DFT results

## orthorhombic ScMgAg$_{2}$F$_{7}$ [Imm2]
r2SCAN results
mean atoms-in-molecules (AIM) charge on Ag: 0.81 e
mean atoms-in-molecules (AIM) charge on Mg: 1.80 e
mean atoms-in-molecules (AIM) charge on Sc: 2.25 e
mean atoms-in-molecules (AIM) charge on F: -0.81 e

## orthorhombic NbCr$_{2}$MnO$_{8}$ [Cmmm]
r2SCAN+U results
incompressibility: 224 GPa

## tetragonal Pb$_{3}$AuBa [I4mm]
HSE06 results
V/N: 31.9 Å^3/atom

## cubic Tl$_{3}$SeO$_{4}$F [P-43m]
r2SCAN shifted to the HSE06 gap results
long-wavelength limit of the optical refractive index n$_{∞}$: 1.97
high-frequency dielectric constant: 3.88
refractive index at 589 nm: 2.04
ν$_{d}$: 19
direct absorption onset at α = 1 μm⁻¹: 4.06 eV
calculated excess of the optical onset over the energy gap: 0.54 eV

## GaAlP2 [I-42d], holes
HSE06 with spin–orbit coupling results
Seebeck coefficient at 900 K and a carrier concentration of 1e+18 cm⁻³: 705 uV/K
Seebeck coefficient at 900 K and a carrier concentration of 1e+19 cm⁻³: 507 uV/K
Seebeck coefficient at 900 K and a carrier concentration of 1e+20 cm⁻³: 311 uV/K
Seebeck coefficient at 900 K and a carrier concentration of 1e+21 cm⁻³: 133 uV/K

## rhombohedral In$_{4}$HgP$_{4}$S [R3m], mercury vacancy, growth conditions giving the lowest defect formation energy
r2SCAN+rVV10 with HSE06 band edges results
energy of formation for net charge +2 with the electron chemical potential at the VBM: 1.71 eV
energy of formation for net charge +1 with the electron chemical potential at the VBM: 2.63 eV
energy of formation for net charge 0 with the electron chemical potential at the VBM: 2.72 eV
energy of formation for net charge -1 with the electron chemical potential at the VBM: 2.73 eV
energy of formation for net charge -2 with the electron chemical potential at the VBM: 3.27 eV

## hexagonal SnNi [P6$_{3}$/mmc]
r2SCAN results
real part of the dielectric function at 633 nm: 0.26
ε″(633 nm): 15

## Na6BaBr8 [Fm-3m]
r2SCAN+rVV10 shifted to the HSE06 gap results
direct absorption onset at α = 10 μm⁻¹: 6.25 eV
direct optical absorption coefficient α at λ = 589 nm: 0.00 per μm
ideal PCE at 0.5 μm absorber thickness (direct transitions only): 0.0 %